Calculated properties

| Formula | Space group | Functional | Eliashberg coupling constant λ | Partial λ of the lowest three phonon branches relative to λ_tot [%] | Superconducting transition temperature [K] | Superconducting critical temperature Tc (anisotropic calculation) [K] | Superconducting transition temperature from the McMillan formula [K] | Tc (Allen-Dynes) [K] |
|---|---|---|---|---|---|---|---|---|
| YRh2Ge2 | I4/mmm | r2SCAN | 0.42 | 27 | 0.42 | 0.71 | 0.49 | 0.50 |